Calculated properties

We ran r2SCAN+rVV10 on amorphous Ta$_{2}$O$_{5}$-TeO$_{2}$ (molar ratio 11.1:88.9) (remark: a learned potential made the glass) and found that its Cahill–Pohl κ$_{min}$ at 300 K is 0.60 W m-1 K-1, its Cahill–Pohl κ$_{min}$(T → ∞) is 0.63 W m-1 K-1, its longitudinal wave velocity is 3.26 km s⁻¹ and its transverse sound velocity v$_{t}$ is 1.87 km s⁻¹. We ran r2SCAN+rVV10 on amorphous Al39Ta31Ti30 oxide (remark: a learned potential made the glass) and found that its Cahill–Pohl κ$_{min}$ at 300 K is 1.1 W m-1 K-1, its Cahill–Pohl κ$_{min}$(T → ∞) is 1.2 W m-1 K-1, its longitudinal wave velocity is 5.55 km s⁻¹ and its transverse sound velocity v$_{t}$ is 3.06 km s⁻¹. When amorphous HfO$_{2}$–Ta$_{2}$O$_{5}$–ZrO$_{2}$ (69.9 mol% HfO$_{2}$, 22.7 mol% Ta$_{2}$O$_{5}$, 7.4 mol% ZrO$_{2}$) is calculated with r2SCAN+rVV10 (remark: a learned potential made the glass), the Cahill–Pohl κ$_{min}$ at 300 K is 0.83 W m-1 K-1, the Cahill–Pohl κ$_{min}$(T → ∞) is 0.90 W m-1 K-1, the longitudinal wave velocity is 4.38 km s⁻¹ and the transverse sound velocity v$_{t}$ is 2.27 km s⁻¹. We ran r2SCAN+rVV10 on amorphous C$_{90}$B$_{5}$N$_{5}$ (density 3.092 g/cm³) (remark: a learned potential made the glass) and found that its Cahill–Pohl κ$_{min}$ at 300 K is 1.8 W m-1 K-1, its Cahill–Pohl κ$_{min}$(T → ∞) is 5.6 W m-1 K-1, its longitudinal wave velocity is 15.5 km s⁻¹ and its transverse sound velocity v$_{t}$ is 9.73 km s⁻¹. When amorphous Te$_{84}$Ge$_{9}$S$_{7}$ is calculated with r2SCAN+rVV10 (remark: a learned potential made the glass; its conductivities tend to be high), the Cahill–Pohl κ$_{min}$ at 300 K is 0.23 W m-1 K-1, the Cahill–Pohl κ$_{min}$(T → ∞) is 0.23 W m-1 K-1, the longitudinal wave velocity is 2.17 km s⁻¹ and the transverse sound velocity v$_{t}$ is 1.15 km s⁻¹. We ran r2SCAN+rVV10 on amorphous Te$_{56}$Ge$_{23}$Sb$_{11}$Ag$_{10}$ (remark: a learned potential made the glass; its conductivities tend to be high) and found that its Cahill–Pohl κ$_{min}$ at 300 K is 0.28 W m-1 K-1, its Cahill–Pohl κ$_{min}$(T → ∞) is 0.28 W m-1 K-1, its longitudinal wave velocity is 2.45 km s⁻¹ and its transverse sound velocity v$_{t}$ is 1.28 km s⁻¹. When amorphous In$_{2}$O$_{3}$-ZnO (34.7 mol% ZnO, balance In$_{2}$O$_{3}$) is calculated with r2SCAN+rVV10 (remark: a learned potential made the glass), the Cahill–Pohl κ$_{min}$ at 300 K is 0.92 W m-1 K-1, the Cahill–Pohl κ$_{min}$(T → ∞) is 1.0 W m-1 K-1, the longitudinal wave velocity is 5.12 km s⁻¹ and the transverse sound velocity v$_{t}$ is 2.55 km s⁻¹. When amorphous C56H44 at 1.587 g/cm³ is calculated with r2SCAN+rVV10 (remark: a learned potential made the glass), the Cahill–Pohl κ$_{min}$ at 300 K is 1.6 W m-1 K-1, the Cahill–Pohl κ$_{min}$(T → ∞) is 2.2 W m-1 K-1, the longitudinal wave velocity is 7.36 km s⁻¹ and the transverse sound velocity v$_{t}$ is 3.88 km s⁻¹.